DFT results

Within r²SCAN, ScFeGe in P6̄2m is found to have a percent change of axes for 1 percent of volume (a) of 0.35 and a percent change of axes for 1 percent of volume (c) of 0.29.
Within r²SCAN, Fe₄Al in I4/m is found to have a percent change of axes for 1 percent of volume (a) of 0.33 and a percent change of axes for 1 percent of volume (c) of 0.35.
Within r²SCAN, caesium chromate (Cs₂CrO₄) in Pnma is found to have a percent change of axes for 1 percent of volume (a) of 0.30, a percent change of axes for 1 percent of volume (b) of 0.33 and a percent change of axes for 1 percent of volume (c) of 0.37.
β-silylpotassium in Pnma was studied in r²SCAN, where its percent change of axes for 1 percent of volume (a) equals 0.28, its percent change of axes for 1 percent of volume (b) equals 0.41 and its percent change of axes for 1 percent of volume (c) equals 0.31.
Zr₃TaN₄ in R3̄m was studied in r²SCAN, where its percent change of axes for 1 percent of volume (a) equals 0.33 and its percent change of axes for 1 percent of volume (c) equals 0.34.